DFT results

DFT (r2SCAN) predicts that Sc₂HfZrP₄ (P2/m, #10) has an elastic constant (C11) of 225 GPa, an elastic constant (C12) of 61.2 GPa, an elastic constant (C13) of 83.4 GPa, an elastic constant (C22) of 226 GPa, an elastic constant (C23) of 83.3 GPa and an elastic constant (C33) of 201 GPa.

r2SCAN+rVV10 predicts that Rb₂Ag₂HfTe₄ (C222, #21) has a gap slope with pressure of -116 meV/GPa, a calculated gap slope with log volume of 2.67 eV, a calculated least direct gap slope with log volume of 1.81 eV and a hydrostatic bulk modulus of 23.1 GPa.

DFT (r2SCAN) gives Co₂FeGa (P4/mmm, #123) a bulk modulus of 197 GPa.

DFT (r2SCAN) predicts that the (001) surface of barium tetratitanate (Pmmn, #59) (terminated by 2 O over O) has a surface energy of 0.62 J/m2.

r2SCAN + SOC predicts that Li₂MgPd₃O₈ (R3̄m, #166) has a valence spin splitting of 0.00 meV, a valence spin splitting coefficient α of 0.00 eV Å, a conduction spin splitting of 0.00 meV and a conduction spin splitting coefficient α of 0.00 eV Å.

r2SCAN+rVV10 predicts that WSe₂(0001)/RbI(100) has a work of separation of 0.226 J/m², a shortest distance across of 3.68 Å and an interface dipole of 0.115 eV.

r2SCAN+rVV10 predicts that P-6m2 NbN(10-10) on P-3m1 CaMg2As2(0001), fit 4 (remark: this method failed a lab check: work of separation) has a work of separation of 1.07 J/m².

DFT (r2SCAN) predicts that YSc2Ni (Immm) has a calculated band gap of 0.00 eV.